Calculated properties

Q: What does r2SCAN shifted to the HSE06 gap give for CaSO3 (Ama2, no. 40)?
A: The long-wavelength refractive index is 1.71, the high-frequency relative permittivity is 2.93, the index of refraction n for 589 nm light is 1.73, the long-wavelength birefringence is 0.128, the refractive-index anisotropy at 589 nm is 0.136 and the Abbe number is 51.

Q: What does DFT-r2SCAN give for WTiZr2S8 (C2/m)?
A: The mean interatomic distance between zirconium and its 6 nearest neighbouring atoms is 2.553 angstrom.

Task: estimate the DFT-HSE06 result for lanthanum on the calcium site in powellite (CaMoO4) (remark: further charges may be stable).
Answer: emission FWHM at 300 K for hole capture in charge state 0 0.73 eV

Task: estimate the DFT-r2SCAN result for Ca2Pd3PtSn4 intermetallic (P-4m2, no. 115).
Answer: calculated electronic band gap 0.00 eV

Task: estimate the r2SCAN+rVV10 result for P-6m2 WN(0001) on Pnma MgB4(100) (remark: this method failed a lab check: work of separation).
Answer: W_sep 3.85 J/m2

Task: estimate the DFT-HSE06 result for RbSn2(PO4)3 (R-3, no. 148).
Answer: calculated electronic band gap 5.70 eV

Q: What does DFT-r2SCAN give for HoAu3Al7 (R-3c)?
A: The ε2^inter(0.5 eV) is 20, the ε2^inter(0.75 eV) is 18, the ε2^inter(1 eV) is 24, the ε2^inter(1.25 eV) is 31, the ε2^inter(1.5 eV) is 29 and the ε2^inter(2 eV) is 33.

Q: What does DFT-r2SCAN give for LaAuGa2 intermetallic (R-3m, no. 166)?
A: The wavenumber of the lowest-lying optical phonon at the Brillouin zone centre (negative if imaginary) is 72.15 cm-1.

Q: What does DFT-r2SCAN give for TaOBr3 (I4/mmm, no. 139)?
A: The cell volume per atom is 35.0 A^3/atom.

Task: estimate the DFT-r2SCAN result for BaAuSF (Cmme, no. 67).
Answer: average electron effective mass 0.56 m_e

Task: estimate the r2SCAN + spin-orbit coupling result for hole-type charge carriers in Rb2Bi2(SeO3)3F2 (Cm, no. 8).
Answer: S at carrier concentration 1e+18 cm⁻³ and T = 600 K 716 uV/K, S at carrier concentration 1e+19 cm⁻³ and T = 600 K 518 uV/K, S at carrier concentration 1e+20 cm⁻³ and T = 600 K 320 uV/K and S at carrier concentration 1e+21 cm⁻³ and T = 600 K 119 uV/K

Task: estimate the r2SCAN+rVV10 result for Be2GeSiP4 (I-4, no. 82).
Answer: density 2.97 g cm⁻³, formation energy with respect to competing phases 0 meV/atom and cohesive energy Ec 4.26 eV/atom

Q: What does DFT-r2SCAN give for Sr2Au4GaAl3 (P-4m2)?
A: The CIELAB lightness L* is 88, the a* is -2, the b* coordinate in CIELAB colour space is 4 and the CIELAB chroma C* is 4.

Q: What does r2SCAN+rVV10 with HSE06 band edges give for an interstitial hydrogen atom in antifluorite Na2Se?
A: The ZPL (h⁺ capture at q = 0) is 1.68 eV, the Franck–Condon shift for hole capture at charge 0 is 1.36 eV, the mean energy of the phonons coupled to hole capture by a centre of charge 0 is 102 meV, the lower bound to the Huang-Rhys S factor for hole capture at a centre in charge state 0 is 13.4 and the classical barrier height Eb for nonradiative h⁺ capture at q = 0 is 0.02 eV.

Q: What does HSE06 with spin-orbit coupling where it matters, averaged at 300 K, over all directions give for ordered W0.75Mo0.25Se2 (P-6m2, no. 187)?
A: The average hole effective mass (HSE06) is 0.70 m_e.

Q: What does SOGGA11 give for BaSr2La3N3O3 (Cm, no. 8) (remark: doubtful: it includes the strain energy of another functional's geometry)?
A: The ΔHf is -1.60 eV/atom.

Q: What does DFT-r2SCAN give for wurtzite-derived Mg2PN3?
A: The density is 3.12 g cm⁻³, the formation energy with respect to competing phases is -244 meV/atom and the cohesive energy Ec is 4.65 eV/atom.

Q: What does DFT-r2SCAN give for Hf3TaAl2C2 (hafnium tantalum aluminum carbide) (P3m1, no. 156)?
A: The average atomic basin volume of hafnium from Bader analysis is 14.0 Å3, the average atomic basin volume of tantalum from Bader analysis is 15.9 Å3, the average atomic basin volume of aluminum from Bader analysis is 21.7 Å3 and the average atomic basin volume of carbon from Bader analysis is 12.8 Å3.

Q: What does DFT-r2SCAN give for SrMg3Zn2 (C2/m)?
A: The calculated electronic band gap is 0.00 eV.

Q: What does r2SCAN+rVV10 give for CuAuF5 (copper gold fluoride) (C2/c, no. 15)?
A: The energy above the convex hull is 59 meV/atom, the cohesive energy Ec is 3.19 eV/atom, the density is 6.48 g cm⁻³ and the E_form (SOC) is -1.440 eV/atom.

Q: What does DFT-r2SCAN give for Sr2Pd6Ge (strontium palladium germanide) (C2/m, no. 12)?
A: The Fermi-level DOS projected onto Sr 4d orbitals (per eV per Sr atom) is 0.19, the Fermi-level DOS projected onto Pd 4d orbitals (per eV per Pd atom) is 0.14, the Fermi-level DOS projected onto Ge 4s orbitals (per eV per Ge atom) is 0.025 and the Fermi-level DOS projected onto Ge 4p orbitals (per eV per Ge atom) is 0.34.

Task: estimate the DFT-r2SCAN result for ZrTiCuIn intermetallic (P4mm, no. 99).
Answer: electric field gradient Vzz at Zr 1.06 ×10²¹ V/m², quadrupole asymmetry parameter for zirconium 0.00, absolute value of the nuclear quadrupole coupling constant of zirconium 4.51 MHz, highest NQR transition frequency for Zr 1.35 MHz, electric field gradient Vzz at Ti 0.98 ×10²¹ V/m² and quadrupole asymmetry parameter for titanium 0.00

Task: estimate the r2SCAN+U result for Ba3GdFe2O9 (P3m1).
Answer: calculated electronic band gap 0.40 eV

Q: What does HSE06+D3 give for SbSBr (C2/m, no. 12) (at 4 GPa)?
A: The distance from S to its farthest first-shell neighbor is 2.591 angstrom and the relative change in volume ΔV/V0 is -14.69 %.